With SevenNet-0 (machine-learned potential), we obtain for manganese gold nitride (Mn3AuN) (P-4m2) (remark: doubtful) a highest zone-centre vibration of the computed cell of 492.4 cm⁻¹.

With MACE-MPA-0 (machine-learned potential), we obtain for Ca3Cu6As3Sb2P (P31m) a highest zone-centre vibration of the computed cell of 290.3 cm⁻¹.

Calculations on aluminum indium sulfide (AlInS3) (Cc) with AM05 yield a highest zone-centre vibration of the computed cell of 501.4 cm⁻¹ and an energy of mixing from In2S3 and Al2S3 in the I41md structure of -4.193 meV/atom.

With PET-OMat-S (machine-learned potential), we obtain for ReRh2Al3 intermetallic (P4/mmm) a highest zone-centre vibration of the computed cell of 376.3 cm⁻¹.

With r²SCAN, we obtain for sodium lithium scandium phosphide (NaLi2ScP2) (P-3m1) a highest zone-centre vibration of the computed cell of 494.2 cm⁻¹.

With MACE-MPA-0 (machine-learned potential), we obtain for gold cadmium gallium telluride (AuCdGaTe3) (P1) a highest zone-centre vibration of the computed cell of 188.5 cm⁻¹.

Calculations on Sr2Au2InAg intermetallic (P1) with PET-OMAD-S (machine-learned potential) yield a highest zone-centre vibration of the computed cell of 146.3 cm⁻¹ and an energy of mixing from SrAuAg and SrAuIn in the C2/m structure of 12.09 meV/atom.

With r²SCAN, we obtain for lithium yttrium sulfide (LiYS2) (I41/amd) a highest zone-centre vibration of the computed cell of 293.3 cm⁻¹.

With PET-OMat-S (machine-learned potential), we obtain for rhodium platinum boride (RhPt3B4) (C222) a highest zone-centre vibration of the computed cell of 832.3 cm⁻¹.

Calculations on BeTl2GeTe4 (Fmm2) with PET-MAD-S 1.6 (machine-learned potential) yield a highest zone-centre vibration of the computed cell of 419.6 cm⁻¹ and an energy relative to the I-42m order with 100% unlike pairs of 17.12 meV/atom.